Computed values

La<sub>3</sub>BiO<sub>7</sub> (lanthanum bismuth oxide) [No. 63]; r²SCANh; unit-cell volume: 698.7 Å³; number of formula units Z: 4; volume per atom: 15.88 Å³
ThGe<sub>2</sub> (thorium germanide) [No. 141]; r2SCAN; conventional cell volume: 275.2 Å³; number of atoms in the cell: 12; volume per atom: 22.93 Å³